{"formula": "tetragonal SrPdCuGe₂", "sg": "I4̄m2, no. 119", "case": "at 16 GPa", "xc": "HSE06", "volume [Å³ per atom]": 17}